Computed values

monoclinic CaP2 (space group No. 14), electron carriers; HSE06+SOC; maximum power factor per unit relaxation time (PF/τ) at room temperature: 10 ×10¹⁰ W/(m K² s); maximum power factor per unit relaxation time (PF/τ) at 600 K: 28 ×10¹⁰ W/(m K² s); maximum power factor per unit relaxation time (PF/τ) at 900 K: 44 ×10¹⁰ W/(m K² s)
YPSe2S2 (space group P-1), holes; r²SCAN+SOC; maximum power factor per unit relaxation time (PF/τ) at room temperature: 9.6 ×10¹⁰ W/(m K² s); maximum power factor per unit relaxation time (PF/τ) at 600 K: 19 ×10¹⁰ W/(m K² s); maximum power factor per unit relaxation time (PF/τ) at 900 K: 24 ×10¹⁰ W/(m K² s)
tetragonal Sc2Sr2BaO6 (space group No. 139), holes; r²SCAN+SOC; maximum power factor per unit relaxation time (PF/τ) at room temperature: 8.2 ×10¹⁰ W/(m K² s); maximum power factor per unit relaxation time (PF/τ) at 600 K: 21 ×10¹⁰ W/(m K² s); maximum power factor per unit relaxation time (PF/τ) at 900 K: 35 ×10¹⁰ W/(m K² s)
rhombohedral BaSrSe2O6 (space group No. 148), holes; r²SCAN+SOC; maximum power factor per unit relaxation time (PF/τ) at room temperature: 8.5 ×10¹⁰ W/(m K² s); maximum power factor per unit relaxation time (PF/τ) at 600 K: 17 ×10¹⁰ W/(m K² s); maximum power factor per unit relaxation time (PF/τ) at 900 K: 20 ×10¹⁰ W/(m K² s)
monoclinic Y2CaTe4 (space group No. 10), electron carriers; r²SCAN+SOC (remark: The undoped crystal's own electrons and holes change the coefficient by 10 μV/K or more up to 10¹⁹ per cm³ at 900 K, and the second set's often at heavier doping and lower temperature too. Those values hang on the gap, and on giving electrons and holes the same relaxation time. r2SCAN usually makes a gap too narrow. HSE06 gives these bands a gap of 0.90 eV); (PF/τ)_max (300 K, abs(S) ≥ 100 μV/K): 6.5 ×10¹⁰ W/(m K² s)
Ca3P6O6N8 (space group P-3), electrons; HSE06+SOC; (PF/τ)_max (300 K, abs(S) ≥ 100 μV/K): 3.3 ×10¹⁰ W/(m K² s); (PF/τ)_max (600 K, abs(S) ≥ 100 μV/K): 11 ×10¹⁰ W/(m K² s)
tetragonal Si2BP (space group No. 122), holes; HSE06+SOC; (PF/τ)_max (300 K, abs(S) ≥ 100 μV/K): 13 ×10¹⁰ W/(m K² s)
Ag2In2SiS6 (space group Cc), holes; r²SCAN+SOC; (PF/τ)_max (300 K, abs(S) ≥ 100 μV/K): 5.3 ×10¹⁰ W/(m K² s)
cubic Lu2CaO4 (space group No. 227), holes; HSE06+SOC; maximum power factor per unit relaxation time (PF/τ) at room temperature: 48 ×10¹⁰ W/(m K² s); maximum power factor per unit relaxation time (PF/τ) at 600 K: 55 ×10¹⁰ W/(m K² s)
monoclinic NbLa2KO6 (space group No. 12), electron carriers; r²SCAN+SOC; maximum power factor per unit relaxation time (PF/τ) at room temperature: 7.4 ×10¹⁰ W/(m K² s); maximum power factor per unit relaxation time (PF/τ) at 600 K: 12 ×10¹⁰ W/(m K² s); maximum power factor per unit relaxation time (PF/τ) at 900 K: 14 ×10¹⁰ W/(m K² s)
hexagonal ZnMg8N6 (space group No. 193), electron carriers; r²SCAN+SOC; maximum power factor per unit relaxation time (PF/τ) at room temperature: 1.8 ×10¹⁰ W/(m K² s); maximum power factor per unit relaxation time (PF/τ) at 600 K: 4.9 ×10¹⁰ W/(m K² s); maximum power factor per unit relaxation time (PF/τ) at 900 K: 8.9 ×10¹⁰ W/(m K² s)
Sr2Ca2As2O (space group I4/mmm), holes; r²SCAN+SOC; maximum power factor per unit relaxation time (PF/τ) at room temperature: 6.9 ×10¹⁰ W/(m K² s); maximum power factor per unit relaxation time (PF/τ) at 600 K: 18 ×10¹⁰ W/(m K² s); maximum power factor per unit relaxation time (PF/τ) at 900 K: 31 ×10¹⁰ W/(m K² s)
orthorhombic ZnCu2SiTe2Se2 (space group No. 42), holes; HSE06+SOC; (PF/τ)_max (300 K, abs(S) ≥ 100 μV/K): 5.8 ×10¹⁰ W/(m K² s)
NbS3-I, electron carriers; HSE06+SOC; maximum power factor per unit relaxation time (PF/τ) at room temperature: 8.6 ×10¹⁰ W/(m K² s); maximum power factor per unit relaxation time (PF/τ) at 600 K: 24 ×10¹⁰ W/(m K² s); maximum power factor per unit relaxation time (PF/τ) at 900 K: 43 ×10¹⁰ W/(m K² s)
InGaO2 (space group R-3m), electrons; HSE06+SOC; maximum power factor per unit relaxation time (PF/τ) at room temperature: 17 ×10¹⁰ W/(m K² s); maximum power factor per unit relaxation time (PF/τ) at 600 K: 57 ×10¹⁰ W/(m K² s); maximum power factor per unit relaxation time (PF/τ) at 900 K: 120 ×10¹⁰ W/(m K² s)
tetragonal TlInTe2 (space group I4/mcm), holes; HSE06+SOC; (PF/τ)_max (900 K, abs(S) ≥ 100 μV/K): 15 ×10¹⁰ W/(m K² s)
tetragonal HoNaRb2F6 (space group No. 87), holes; HSE06 (remark: The holes are so heavy that they may hop rather than move in bands, which the calculation assumes); maximum power factor per unit relaxation time (PF/τ) at room temperature: 24 ×10¹⁰ W/(m K² s); maximum power factor per unit relaxation time (PF/τ) at 600 K: 24 ×10¹⁰ W/(m K² s); maximum power factor per unit relaxation time (PF/τ) at 900 K: 22 ×10¹⁰ W/(m K² s)
hexagonal PbTe (space group No. 194), holes; r²SCAN+SOC (remark: The undoped crystal's own electrons and holes change the coefficient by 10 μV/K or more up to 10²⁰ per cm³ at 300 K, up to 10²¹ at 600 K and up to 10²¹ at 900 K, and the second set's often at heavier doping and lower temperature too. Those values hang on the overlap, and on giving electrons and holes the same relaxation time. r2SCAN can close a real gap. HSE06 gives these bands no gap); maximum power factor per unit relaxation time (PF/τ) at 600 K: 83 ×10¹⁰ W/(m K² s); maximum power factor per unit relaxation time (PF/τ) at 900 K: 130 ×10¹⁰ W/(m K² s)
tetragonal AgBS2 (space group No. 122), electron carriers; r²SCAN+SOC; (PF/τ)_max (300 K, abs(S) ≥ 100 μV/K): 2.5 ×10¹⁰ W/(m K² s); (PF/τ)_max (600 K, abs(S) ≥ 100 μV/K): 7.2 ×10¹⁰ W/(m K² s); (PF/τ)_max (900 K, abs(S) ≥ 100 μV/K): 24 ×10¹⁰ W/(m K² s)
tetragonal SnBe2SiAs4 (space group No. 82), electron carriers; HSE06+SOC; (PF/τ)_max (300 K, abs(S) ≥ 100 μV/K): 2.5 ×10¹⁰ W/(m K² s); (PF/τ)_max (600 K, abs(S) ≥ 100 μV/K): 21 ×10¹⁰ W/(m K² s)
chalcopyrite InCuTe2, holes; HSE06+SOC; (PF/τ)_max (900 K, abs(S) ≥ 100 μV/K): 30 ×10¹⁰ W/(m K² s)
Ta3B2 (space group P4/mbm), holes; r²SCAN+SOC (remark: The undoped crystal's own electrons and holes change the coefficient by 10 μV/K or more up to 10²¹ per cm³ at 300 K, up to 10²¹ at 600 K and up to 10²¹ at 900 K, and the second set's often at heavier doping and lower temperature too. Those values hang on the overlap, and on giving electrons and holes the same relaxation time. r2SCAN can close a real gap); maximum power factor per unit relaxation time (PF/τ) at room temperature: 0.92 ×10¹⁰ W/(m K² s); maximum power factor per unit relaxation time (PF/τ) at 600 K: 4.5 ×10¹⁰ W/(m K² s); maximum power factor per unit relaxation time (PF/τ) at 900 K: 9.2 ×10¹⁰ W/(m K² s)
orthorhombic ZnCaSrAs2 (space group No. 36), electron carriers; r²SCAN+SOC (remark: The undoped crystal's own electrons and holes change the coefficient by 10 μV/K or more up to 10¹⁸ per cm³ at 900 K, and the second set's often at heavier doping and lower temperature too. Those values hang on the gap, and on giving electrons and holes the same relaxation time. r2SCAN usually makes a gap too narrow. HSE06 gives these bands a gap of 1.24 eV); (PF/τ)_max (300 K, abs(S) ≥ 100 μV/K): 4.3 ×10¹⁰ W/(m K² s); (PF/τ)_max (900 K, abs(S) ≥ 100 μV/K): 22 ×10¹⁰ W/(m K² s)
ZnSnSbAs (space group R3m), electrons; HSE06+SOC; maximum power factor per unit relaxation time (PF/τ) at room temperature: 7.3 ×10¹⁰ W/(m K² s); maximum power factor per unit relaxation time (PF/τ) at 600 K: 21 ×10¹⁰ W/(m K² s); maximum power factor per unit relaxation time (PF/τ) at 900 K: 38 ×10¹⁰ W/(m K² s)